First-principles data

DFT-PBEsol run on cubic ZrO2 finished: unit cell volume = 129.9 Å³, number of formula units Z = 4
MACE-MPA-0 (machine-learned potential) run on NbWAl10 (P312) finished: cell volume V = 185.1 Å³, number of atoms in the cell = 12, volume per atom = 15.42 Å³
DFT-PBE run on AlB2-type TaB2 (P6/mmm) finished: unit cell volume (3 atoms) = 27.70 Å³
DFT-r2SCAN run on Li2PtO3 (C2/m) finished: unit cell volume (Z = 4) = 222.5 Å³
SG4 run on beta-HgS (F-43m) finished: unit cell volume (Z = 4) = 204.0 Å³
DFT-PBEsol run on Al3In (Pm-3m) finished: unit cell volume = 74.57 Å³, number of formula units Z = 1
DFT-r2SCAN run on Cs2Pb2Po(CO3)F2 (P3m1) finished: volume of the unit cell = 270.2 Å³, number of formula units Z = 1
PET-MAD-S 1.6 (machine-learned potential) run on Nb5Mo (C2/m) finished: cell volume (12 atoms) = 213.1 Å³
DFT-r2SCAN run on HfCoZnIn (Imm2) finished: volume of the unit cell (Z = 2) = 126.9 Å³
r2SCAN+rVV10 run on Tb4Bi3Te (I4/mmm) finished: volume of the unit cell = 489.3 Å³, number of atoms in the cell = 16
DFT-r2SCAN run on CaLa2InS (P4/mmm) finished: volume of the unit cell = 162.2 Å³, number of atoms in the cell = 5, volume per atom = 32.44 Å³
HSE06+D3(BJ) run on LaYO2BrI (Imm2) finished: unit-cell volume = 524.4 Å³, number of formula units Z = 4
MS-PBEl run on V6SnGe (Pm-3) finished: cell volume V = 113.8 Å³, number of formula units Z = 1
DFT-PBEsol run on Au finished: cell volume = 67.99 Å³, number of atoms in the cell = 4
vdW-DF-cx run on BaLa2Co (R-3m) finished: unit cell volume (hexagonal axes, 12 atoms) = 396.9 Å³
DFT-PBEsol run on Be4SeS3 (P-43m) finished: unit cell volume = 118.7 Å³, number of formula units Z = 1
DFT-r2SCAN run on Ba2NpF8 (C2/m) finished: unit cell volume = 342.8 Å³, number of formula units Z = 2, volume per atom = 15.58 Å³
PET-OMAD-S (machine-learned potential) run on TaRh2 (Cmmm) finished: unit-cell volume = 176.0 Å³, number of atoms in the cell = 12
rev-vdW-DF2 run on rhombohedral Sb2Te3 (R-3m) finished: unit cell volume (hexagonal axes) = 492.2 Å³, number of atoms in the cell = 15
DFT-r2SCAN run on half-Heusler TaIrGe finished: volume of the conventional unit cell (12 atoms) = 214.6 Å³
PET-OMat-S (machine-learned potential) run on Ba2Ti13O22 (Cmce) finished: unit-cell volume = 1679 Å³, number of formula units Z = 4, volume per atom = 11.35 Å³
DFT-r2SCAN run on NiPt8 (I4/mmm) finished: cell volume (Z = 2) = 268.6 Å³
r2SCAN+D3 run on VCo3 (P6_3/mmc) finished: conventional cell volume (Z = 6) = 256.3 Å³, volume per atom = 10.68 Å³
DFT-r2SCAN run on Ho2Ni2Al (Immm) finished: cell volume = 181.9 Å³, number of atoms in the cell = 10
EAM (force field) run on Co3Cu3Ni2 (P2/m) finished: unit cell volume = 90.47 Å³, number of atoms in the cell = 8
PET-MAD-S 1.6+D3(BJ) (machine-learned potential) run on Al6N5P (P31m) finished: unit cell volume (Z = 1) = 139.4 Å³
DFT-r2SCAN run on V5Ga2C3 (R-3m) finished: cell volume V (hexagonal axes) = 336.3 Å³, number of formula units Z = 3
DFT-r2SCAN run on Ga2AlCrSe6 (C2/c) finished: cell volume = 890.4 Å³, number of atoms in the cell = 40
DFT-PBE run on Si3Ge3N8 (C2) finished: conventional cell volume = 301.3 Å³, number of formula units Z = 2
DFT-r2SCAN run on Fe5Al6 (I4/mmm) finished: unit cell volume = 271.3 Å³, number of atoms in the cell = 22
r2SCAN+rVV10 run on BaLaSb (I4/mmm) finished: unit-cell volume (12 atoms) = 454.7 Å³
r2SCAN+rVV10 run on GeSe (Pmma) finished: unit cell volume (4 atoms) = 115.6 Å³